DFT results

When KAlAs<sub>2</sub>O<sub>7</sub> in P-1 (at T = 300 K) is calculated with DFT (r2SCAN), the κ<sub>L</sub> is 2.1 W/(m K), the k<sub>L</sub> (no isotope scattering) is 2.1 W/(m K), the polycrystalline lattice thermal conductivity (100 nm grain size) is 1.9 W/(m K), the thermal diffusivity α (lattice only) is 0.94 mm²/s, the isochoric volumetric heat capacity is 2.20 MJ/(m³ K) and the heat-capacity-weighted phonon–phonon linewidth in per cent of frequency is 2.9.
We ran r²SCAN+U on MnFeP4O12 in C2/c (at 300 K) and found that its κ<sub>L</sub> is 1.2 W/(m K), its k<sub>L</sub> (no isotope scattering) is 1.2 W/(m K), its polycrystalline lattice thermal conductivity (100 nm grain size) is 1.1 W/(m K), its thermal diffusivity α (lattice only) is 0.56 mm²/s, its isochoric volumetric heat capacity is 2.14 MJ/(m³ K) and its heat-capacity-weighted phonon–phonon linewidth in per cent of frequency is 6.0.
We ran r²SCAN+rVV10 on SrY<sub>2</sub>Se<sub>4</sub> in Cmcm (at T = 600 K) and found that its κ<sub>L</sub> is 1.1 W/(m K), its k<sub>L</sub> (no isotope scattering) is 1.1 W/(m K), its polycrystalline lattice thermal conductivity (100 nm grain size) is 0.95 W/(m K), its thermal diffusivity α (lattice only) is 0.73 mm²/s, its isochoric volumetric heat capacity is 1.48 MJ/(m³ K) and its heat-capacity-weighted phonon–phonon linewidth in per cent of frequency is 5.3.
We ran DFT (r2SCAN) on Ba<sub>3</sub>ScIrO<sub>6</sub> in R-3c (at T = 300 K) and found that its lattice thermal conductivity (κ<sub>l</sub>) along [100] is 4.9 W/(m K), its lattice thermal conductivity along the b axis is 4.9 W/(m K) and its phonon thermal conductivity parallel to c is 9.2 W/(m K).
When CdZn<sub>2</sub>Se<sub>3</sub> in Cc (at T = 300 K) is calculated with r²SCAN+rVV10, the lattice thermal conductivity (κ<sub>l</sub>) along [100] is 6.2 W/(m K), the lattice thermal conductivity along the b axis is 5.5 W/(m K) and the phonon thermal conductivity parallel to c is 6.0 W/(m K).
We ran DFT (r2SCAN) on YSc3O6 in Ia-3 (at 600 K) and found that its κ<sub>L</sub> is 4.4 W/(m K), its k<sub>L</sub> (no isotope scattering) is 4.4 W/(m K), its polycrystalline lattice thermal conductivity (100 nm grain size) is 3.3 W/(m K), its thermal diffusivity α (lattice only) is 1.4 mm²/s, its isochoric volumetric heat capacity is 3.06 MJ/(m³ K) and its heat-capacity-weighted phonon–phonon linewidth in per cent of frequency is 3.7.
When CuCrHfS<sub>4</sub> in Cm (at T = 300 K) is calculated with DFT (r2SCAN), the κ<sub>L</sub> is 4.2 W/(m K), the k<sub>L</sub> (no isotope scattering) is 4.3 W/(m K), the polycrystalline lattice thermal conductivity (100 nm grain size) is 2.3 W/(m K), the thermal diffusivity α (lattice only) is 2.2 mm²/s, the isochoric volumetric heat capacity is 1.91 MJ/(m³ K) and the heat-capacity-weighted phonon–phonon linewidth in per cent of frequency is 3.1.
We ran r²SCAN+rVV10 on tripotassium tetrathiovanadate (K<sub>3</sub>VS<sub>4</sub>) in Pnma (at T = 300 K) and found that its lattice thermal conductivity (κ<sub>l</sub>) along [100] is 0.51 W/(m K), its lattice thermal conductivity along the b axis is 0.50 W/(m K) and its phonon thermal conductivity parallel to c is 0.41 W/(m K).
When Sr<sub>6</sub>ScGa(BO<sub>3</sub>)<sub>6</sub> in R-3 (at T = 300 K) is calculated with DFT (r2SCAN), the lattice thermal conductivity (κ<sub>l</sub>) along [100] is 2.4 W/(m K), the lattice thermal conductivity along the b axis is 2.4 W/(m K) and the phonon thermal conductivity parallel to c is 3.2 W/(m K).
When Mg<sub>3</sub>MoO<sub>6</sub> in R3 (at T = 300 K) is calculated with DFT (r2SCAN), the lattice thermal conductivity (κ<sub>l</sub>) along [100] is 6.7 W/(m K), the lattice thermal conductivity along the b axis is 6.7 W/(m K) and the phonon thermal conductivity parallel to c is 6.1 W/(m K).